TaMoN2 (P-6, no. 174) by PBEsol => unit cell volume (Z = 3) 131.6 Å³
Na2PbHgCl6 (R3) by HSE06 => cell volume (hexagonal axes, 30 atoms) 822.3 Å³
Hf2Re3N2 (I4/mmm, no. 139) by r2SCAN => cell volume V (Z = 2) 182.1 Å³
Cd8Se3Te5 (P3m1, no. 156) by Stillinger-Weber (force field) => unit cell volume 504.4 Å³, number of formula units Z 1, volume per atom 31.52 Å³
LaRu3GeSi (P6/mmm, no. 191) by SevenNet-l3i5 (machine-learned potential) => unit cell volume 209.2 Å³, number of formula units Z 2
In3Ga2AlSb6 (Cm, no. 8) by PET-MAD-S 1.6 (machine-learned potential) => unit cell volume (Z = 2) 767.4 Å³, volume per atom 31.98 Å³
Sr3Fe2O4F2 (I4/mmm, no. 139) by r2SCAN+rVV10 => volume of the conventional unit cell (Z = 2) 302.5 Å³
CaCuAl (Pnma) by PET-OMat-S (machine-learned potential) => unit cell volume (Z = 4) 240.2 Å³, volume per atom 20.02 Å³